DFT results

formula & symmetry & method & conventional cell volume [Å³] & number of atoms in the cell \\
\hline
InGaS2 & C2/c & DFT-LDA & 353.8 & 16 \\
alpha-titanium aluminum carbide 312 & - & PET-OMAD-S (machine-learned potential) & 149.1 & 12 \\